- RbYCdAs₂ (#36): PET-MAD-S 1.6 (machine-learned potential) unit cell volume (20 atoms) 552.0 Å³, volume per atom 27.60 Å³
- L12 AgPt3 (Pm-3m): PBEsol unit cell volume 61.10 Å³, number of formula units Z 1
- PdPt₃In₄ (#229): CHGNet 0.3.0 (machine-learned potential) unit cell volume (Z = 2) 290.6 Å³
- Cs₂PbSnBr₆ (#123): PBEsol unit cell volume 411.1 Å³, number of formula units Z 1
- monoclinic InVO4 (C2/m): r2SCAN unit cell volume (48 atoms) 663.1 Å³
- mixed-valence perovskite CsAuCl₃: PBE unit cell volume (Z = 4) 658.2 Å³
- La₂YMg (#47): rev-vdW-DF2 unit cell volume 128.0 Å³, number of atoms in the cell 4
- HfSSe (P3m1): PET-OMAD-S+D3(BJ) (machine-learned potential) unit cell volume 64.13 Å³, number of atoms in the cell 3
- claudetite (As2O3) (P21/c): BLYP (remark: it relaxed far from the starting structure) unit cell volume (Z = 4) 564.8 Å³
- Cu₂ZnSnSe₄ (copper zinc tin selenide) (#121): PBE unit cell volume (16 atoms) 383.8 Å³, volume per atom 23.99 Å³
- NaLi₂InBr₆ (#146): r2SCAN+rVV10 unit cell volume (hexagonal axes) 774.6 Å³, number of formula units Z 3
- Tl2CeGeSe4 (P2/m): r2SCAN+rVV10 unit cell volume 224.9 Å³, number of atoms in the cell 8, volume per atom 28.11 Å³
- BaRuIrGe2 (I-4m2): r2SCAN unit cell volume 210.4 Å³, number of atoms in the cell 10, volume per atom 21.04 Å³
- CaHfSiO₅ (#15): MACE-MPA-0 (machine-learned potential) unit cell volume 418.0 Å³, number of atoms in the cell 32, volume per atom 13.06 Å³
- Ti₃Co₃SnSi₂ (#189): r2SCAN unit cell volume (Z = 1) 125.6 Å³
- Si₃Ge₂C (#36): PBEsol unit cell volume 403.0 Å³, number of atoms in the cell 24
- CSe₂ (carbon diselenide) (#136): PET-OMat-S+D3(BJ) (machine-learned potential) unit cell volume 179.8 Å³, number of formula units Z 2, volume per atom 29.96 Å³
- La₈Ir₄Pd (#140): r2SCAN unit cell volume (Z = 4) 1407 Å³
- thortveitite (scandium pyrosilicate): HSE06 unit cell volume (Z = 2) 252.8 Å³
- NaLiNb₂Se₄ (#164): PET-MAD-S 1.6 (machine-learned potential) unit cell volume (8 atoms) 154.5 Å³
- BaSn (#166): PBEsol unit cell volume (hexagonal axes) 233.6 Å³, number of formula units Z 3
- Ti4Ge2SnPb (P2/m): PBEsol unit cell volume 152.1 Å³, number of atoms in the cell 8, volume per atom 19.02 Å³
- SnO₂ (stannic oxide) (#61): rigid-ion Morse (force field) unit cell volume (Z = 8) 298.4 Å³, volume per atom 12.43 Å³
- PdPtBr₄ (#2): r2SCAN unit cell volume (12 atoms) 341.6 Å³
- BeInGaSe₄ (#82): r2SCAN+rVV10 unit cell volume (Z = 2) 331.0 Å³, volume per atom 23.64 Å³
- CaSn(CO₃)₂ (#14): r2SCAN+rVV10 unit cell volume 490.4 Å³, number of formula units Z 4
- GeZnO2 (Pmc21): WC unit cell volume 117.3 Å³, number of atoms in the cell 8
- As2Se3 (P-3m1): LDA unit cell volume (Z = 1) 110.3 Å³
- Y₂ScRh₃Ni₃In₃ (#44): PBEsol unit cell volume 399.4 Å³, number of formula units Z 2, volume per atom 16.64 Å³
- Hg₂PdNpO₆ (#12): r2SCAN+U unit cell volume (20 atoms) 278.0 Å³
- TaNb4CrN6 (P3m1): r2SCAN unit cell volume 125.3 Å³, number of atoms in the cell 12
- Ti2VZn (Cmmm): SG4 unit cell volume 119.6 Å³, number of formula units Z 2